Calculated properties

- stannite-type Cu$_{2}$HgGeS$_{4}$, uniaxial strain ∥ [100]: +2%: r2SCAN+D3(BJ)+SOC strain energy per atom 1.238 meV atom⁻¹, stress along the uniaxial loading direction (positive for tension) 1.037 GPa
- C$_{10}$H$_{11}$N$_{3}$O in Cc, monoclinic: HSE calculated lowest direct bandgap 3.37 eV, calculated E$_{g}$^SOC 3.37 eV
- Cr1 Mo1 O4 in I4$_{1}$md, tetragonal: the RPA on the spins' coupling (on r2SCAN+U's orbitals) (remark: too small to rank the orders) FM stabilisation energy in the random-phase approximation (RPA) 1 meV per magnetic atom
- Ba2 I8 Np1 in C2/m, monoclinic: r2SCAN+U Bader partial charge averaged over Ba sites 1.54 e, Bader partial charge averaged over Np sites 1.93 e, Bader partial charge averaged over I sites -0.63 e
- Al2 Pd9 Pt1 in P4/mmm, tetragonal: r²SCAN mean ε2 over 800–2500 nm (interband only, no Drude term) 61
- Br3 In2 Na1 in Immm, orthorhombic: HSE atomic volume 34.0 Å³ per atom
- Rb2FeF4 in I4/mmm: r2SCAN+U E_above_hull 0.0 meV atom⁻¹, theoretical density 4.13 g/cm^3
- Co1 Fe1 La2 O6 in Fm-3m, cubic: r2SCAN+U zz component of the La electric-field-gradient tensor in its principal axis system 0.007 ×10²¹ V/m², electric field gradient asymmetry η at the lanthanum nucleus 0.00, magnitude of e²qQ/h at the La site 0.035 MHz, highest zero-field quadrupole resonance frequency of the La nuclei 0.008 MHz, zz component of the Co electric-field-gradient tensor in its principal axis system -0.072 ×10²¹ V/m², electric field gradient asymmetry η at the cobalt nucleus 0.00
- Al1 Si2 Y1 in P-3m1, trigonal: PBEsol+U calculated bandgap energy 0.00 eV
- Bi3 Ca2 Pd2 in C2/m, monoclinic: r2SCAN+rVV10 Re ε$_{r}$ at 633 nm wavelength -4.1, ε$_{2}$ at 633 nm 18
- Dy2 K3 Se6 Tm1 in C2/m, monoclinic: r2SCAN+rVV10 valence-band separation E$_{v1}$ − E$_{v2}$ 0.00 eV
- Ba1 Cr2 Ga1 O8 in P-3, trigonal: r2SCAN+U magnetization 0.069 T, electron spin polarisation at ε$_{F}$ 100 %